Within r²SCAN, Al3MnLa3Si2 in No. 189 is found to have a largest spin moment within a sphere of 3.64 μB.
Cd5AgCl12 in No. 12 was studied in r2SCAN+rVV10, where its largest spin moment within a sphere equals 0.39 μB.
NaFePO4 in Pnma was studied in r2SCAN+U, where its largest spin moment within a sphere equals 3.40 μB and its best other order less best altermagnet equals -4.4 meV per magnetic atom.
Al5Fe6V in No. 12 was studied in r²SCAN, where its largest spin moment within a sphere equals 2.09 μB.
Within r²SCAN, Ce3Si2S8Cl in No. 15 is found to have a largest spin moment within a sphere of 0.99 μB.
Within r²SCAN, Sc2CoGeSi in C2/m is found to have a largest spin moment within a sphere of 0.74 μB.
Within r²SCAN, Mn3B in Cmcm is found to have a largest spin moment within a sphere of 2.94 μB.
La3AlSi2 in Pnma was studied in r²SCAN, where its largest spin moment within a sphere equals 0.18 μB, its mean spin splitting in the top 1 eV of filled states equals 0.016 eV, its mean spin splitting in the bottom 1 eV of empty states equals 0.023 eV, its largest spin polarisation of a current equals 9 % and its best other order less best altermagnet equals 1.0 meV per magnetic atom.